Within r²SCAN with spin–orbit coupling, Ca₄Cu₃Zn₂P₅ (space group P6₃/mmc, No. 194) (remark: The undoped crystal's own electrons and holes change the coefficient by 10 μV/K or more up to 10¹⁹ per cm³ at 300 K, up to 10¹⁹ at 600 K and up to 10²⁰ at 900 K, and the second set's often at heavier doping and lower temperature too. Those values hang on the gap, and on giving electrons and holes the same relaxation time. r2SCAN usually makes a gap too narrow. HSE06 gives these bands a gap of 0.59 eV) is found to have a undoped Seebeck coefficient (a, 300 K) of 127 μV/K, a undoped Seebeck coefficient (a, 600 K) of 86 μV/K and a undoped Seebeck coefficient (a, 900 K) of 67 μV/K.